Calculated properties

| crystal | space group | method | result |
|---|---|---|---|
| CaGaGe | P6_3/mmc | r2SCAN | cell volume (Z = 4) 265.6 Å³ |
| chalcopyrite AgAlSe2 | - | PBEsol | cell volume 385.2 Å³; number of atoms in the cell 16 |
| LiLuNiGe | F-43m | HSEsol | cell volume (Z = 4) 230.1 Å³ |
| Co3Fe | P6_3/mmc | PET-OMat-S (machine-learned potential) | cell volume (Z = 2) 88.08 Å³ |
| TiNb2MoS8 | Imm2 | rev-vdW-DF2 | cell volume (Z = 2) 451.9 Å³; volume per atom 18.83 Å³ |
| TbRhZn | Pnma | r2SCAN | cell volume 223.6 Å³; number of formula units Z 4 |
| WRu3Co2 | P-6m2 | rMS-RPBEl | cell volume (6 atoms) 78.60 Å³ |
| Nb4HgAlC2 | P-6m2 | r2SCAN | cell volume (Z = 1) 121.7 Å³; volume per atom 15.21 Å³ |
| Zr8TaSi7O32 | I-4 | PBE0 | cell volume (96 atoms) 958.1 Å³; volume per atom 9.980 Å³ |
| Mo2SSe3 | P3m1 | LDA | cell volume (6 atoms) 112.3 Å³ |
| InGa2Al4PAs6 | Cm | MACE-MPA-0 (machine-learned potential) | cell volume (28 atoms) 667.8 Å³; volume per atom 23.85 Å³ |
| Ti4WN4 | I4/m | r2SCAN | cell volume (18 atoms) 186.7 Å³; volume per atom 10.37 Å³ |
| TlPbLaCl6 | Imm2 | r²SCAN+rVV10 | cell volume 520.0 Å³; number of atoms in the cell 18 |
| Ba2SiGeO6 | P2_1 | PBEsol | cell volume (20 atoms) 326.4 Å³; volume per atom 16.32 Å³ |
| ScAlO3 | P6_3/mmc | MACE-MPA-0+D3(BJ) (machine-learned potential) | cell volume 104.0 Å³; number of atoms in the cell 10 |
| Sm2O2S | P-3m1 | PET-OMat-S (machine-learned potential) | cell volume (Z = 1) 89.74 Å³ |
| PtZn2Ge | P6_3/mmc | r2SCAN | cell volume 127.0 Å³; number of atoms in the cell 8 |
| CuNiMnO4 | Imma | r²SCAN+U | cell volume (28 atoms) 284.8 Å³; volume per atom 10.17 Å³ |
| ScPdPtSn | F-43m | r2SCAN | cell volume 280.9 Å³; number of formula units Z 4 |
| RbAgHgSe2 | I-4m2 | mBEEF | cell volume 285.5 Å³; number of formula units Z 2 |
| Y3GaO | Pm-3m | PBEsol | cell volume 99.97 Å³; number of atoms in the cell 5; volume per atom 19.99 Å³ |
| perovskite SrFeO3 | - | HISS | cell volume 55.83 Å³; number of formula units Z 1 |
| W5Ni6Pd7 | Pmmm | r2SCAN | cell volume (36 atoms) 486.7 Å³ |
| Ba4Al2Ge2AsP | Pm | r2SCAN | cell volume 335.1 Å³; number of atoms in the cell 10; volume per atom 33.51 Å³ |